Calculated properties

Si7C (space group P-43m, no. 215) by PET-OMat-S (machine-learned potential) -> unit-cell volume 140.2 Å³, number of formula units Z 1
Sc5ZrGe3Se3 (space group Cm, no. 8) by HSE06 hybrid DFT -> unit-cell volume (24 atoms) 496.6 Å³, volume per atom 20.69 Å³
DyRh2B2C (space group I4/mmm) by r2SCAN meta-GGA -> unit-cell volume 146.4 Å³, number of atoms in the cell 12
SrCoGa4 (space group Pmma, no. 51) by r2SCAN meta-GGA -> unit-cell volume 221.0 Å³, number of atoms in the cell 12